matlockite-type PbBrF
functional: r2SCAN
net magnetisation: 0.00 μB per formula unit

TaCoZn2 (space group Fm-3m)
functional: r2SCAN
net magnetisation: 0.00 μB per formula unit

W3Si4As2 (space group I4/mmm)
functional: r2SCAN+rVV10
net magnetisation: 0.00 μB per formula unit

MgMnRh14 (space group P4/mmm)
functional: r2SCAN
net magnetisation: 0.00 μB per formula unit

RbKAgO(NO3) (space group P4)
functional: r2SCAN
net magnetisation: 0.00 μB per formula unit

ZnFeSi2O6 (space group C2/c)
functional: r2SCAN+U
net magnetisation: 0.00 μB per formula unit

AlVO4 (space group I4_1md)
functional: r2SCAN
net magnetisation: 0.00 μB per formula unit

CaTa2O6 (space group P-31m)
functional: r2SCANh
net magnetisation: 0.00 μB per formula unit

Cs2MoF6 (space group P-3m1)
functional: r2SCAN+U
remark: the magnetic order is undecided
net magnetisation: 2.00 μB per formula unit

Ba2HfVO6 (space group P4/mmm)
functional: PBE
remark: another spin order may be lower
net magnetisation: 0.99 μB per formula unit

BaSrUNiO6 (space group F-43m)
functional: TM
remark: another spin order may be lower
net magnetisation: 2.0 μB per formula unit

Rb4RhO4 (space group C2/m)
functional: PBEsol+SOC
remark: another spin order may be lower
net magnetisation: 2.98 μB per formula unit

Hg4ZnTe5 (space group R3m)
functional: r2SCAN+rVV10
net magnetisation: 0.00 μB per formula unit

Ba2NdNbO6 (space group C2/m)
functional: r2SCAN
remark: 4f moments left out
net magnetisation: 0.00 μB per formula unit

Li2ZnPb (space group Fm-3m)
functional: r2SCAN
net magnetisation: 0.00 μB per formula unit

CuGeAsTe (space group P21/c)
functional: r2SCAN+rVV10
net magnetisation: 0.00 μB per formula unit

Pd3Pt7Cu2 (space group P2/m)
functional: r2SCAN
net magnetisation: 0.00 μB per formula unit

NiTh6Cl15 (space group Im-3m)
functional: r2SCAN+rVV10
net magnetisation: 1.00 μB per formula unit

Y2Mn4Ga3C3 (space group C2)
functional: r2SCAN
net magnetisation: 1.97 μB per formula unit

Li2FeAlO4 (space group Pmn21)
functional: HSE06
remark: other calculations of this phase find no net moment
net magnetisation: 5.00 μB per formula unit

HgSn3SbP (space group P2_1/m)
functional: r2SCAN+rVV10
net magnetisation: 0.00 μB per formula unit

Ag(O2)F (space group Cmcm)
functional: r2SCAN+rVV10
net magnetisation: 0.00 μB per formula unit

ScVGe2O7 (space group Cmme)
functional: r2SCAN
net magnetisation: 0.00 μB per formula unit

KLiZrF6 (space group F-43m)
functional: r2SCAN
net magnetisation: 0.00 μB per formula unit

B1 MgS
functional: HSE06
net magnetisation: 0.00 μB per formula unit

farringtonite Mg3(PO4)2 (space group P2_1/c)
functional: r2SCAN
net magnetisation: 0.00 μB per formula unit

pyrochlore La2Ir2O7
functional: PBEsol
net magnetisation: 0.00 μB per formula unit

Na2ReBr6 (space group P-31m)
functional: r2SCAN+rVV10
net magnetisation: 0.00 μB per formula unit

PaVO5 (space group P2_1/c)
functional: r2SCAN
net magnetisation: 0.00 μB per formula unit

Rb2MgMnF6 (space group Fm-3m)
functional: r2SCAN
net magnetisation: 0.00 μB per formula unit

InSbSe (space group Pm)
functional: r2SCAN+rVV10
net magnetisation: 0.00 μB per formula unit

Sb4As2Te3 (space group Cm)
functional: r2SCAN+rVV10
net magnetisation: 0.00 μB per formula unit